compound & space group & case & theory & conduction band minimum below the vacuum level [eV] \\
\hline
CdZn4S5 & Imm2 & (010) surface, 9.6 Å film & HISS & 3.33 \\